First-principles data

O8 Se2 V1 Y1 (Aem2) / DFT-r2SCAN / first-neighbor distance r(V–O) 1.60 Å / first-neighbor distance r(Se–O) 1.71 Å / first-neighbor distance r(Y–O) 2.31 Å
MgRuIn4 (I4/mcm) / DFT-r2SCAN / first-neighbor distance r(Mg–Ru) 2.76 Å / first-neighbor distance r(Ru–In) 2.84 Å
α-Zn₂SiO₄ / DFT-r2SCAN / first-neighbor distance r(Si–O) 1.63 Å / first-neighbor distance r(Zn–O) 1.94 Å
Fe1 Mn2 Si1 (I4/mmm) / DFT-r2SCAN / first-neighbor distance r(Fe–Si) 2.37 Å / first-neighbor distance r(Mn–Fe) 2.49 Å / first-neighbor distance r(Mn–Mn) 2.53 Å